crystal  symmetry  method  remark  largest instantaneous local magnetic moment along one axis from DMFT [Bohr magnetons]  DMFT long-time local moment along one axis in the paramagnetic state, maximum over sites [Bohr magnetons]  Eg (DMFT, paramagnetic) [eV]
BaEr2CoO5  Immm  PBEsol+DMFT at 600 K, paramagnetic  4f moments left out; 4f levels left out  2.86  2.8  2.1